crystal; symmetry; case; method; remark; result
PbSiGe2; Amm2; -1.6% uniaxial strain along [100]; PET-OMat-S (machine-learned potential); -; "energy relative to the unstrained cell 1.378 meV/atom; uniaxial stress, positive in tension -0.999 GPa"
Rb5LiO2Te; P4/mmm; N on O's site, in the growth that favours it most; r²SCAN+rVV10 with HSE06 band edges; -; formation energy with Fermi level in mid gap 2.81 eV
Pd2CuAg2; C2/c, No. 15; -; r2SCAN; -; "interband ε2 (3 eV) 9.9; interband ε2 (5 eV) 4.7"
α-alumina; R-3c, No. 167; substitutional C impurity at the Al site paired with H at an interstitial site; PBE0; -; metastable transition level above valence band (0/-1) 6.07 eV
Sc7VPd40Sn8; I4/mmm, No. 139; -; r2SCAN; -; net moment 0.00 μB per atom
Cs3Ce2TbS6; C2/m; -; r²SCAN+rVV10; 4f levels left out; "energy above hull 5 meV/atom; density 4.66 g/cm³; net moment without the 4f moments of Tb 0.00 μB per formula unit"
scheelite-type calcium chromate; -; for T = 600 K; r2SCAN; -; "lattice thermal conductivity within one 100 nm grain (a) 2.1 W/(m K); lattice thermal conductivity within one 100 nm grain (b) 2.1 W/(m K); lattice thermal conductivity within one 100 nm grain (c) 1.6 W/(m K)"
tantalum pentachloride; C2/m, No. 12; -; r²SCAN+rVV10; -; "lattice constant a 18.263 Å; lattice constant b 17.723 Å; lattice constant c 5.802 Å; cell angle β 90.51 degrees"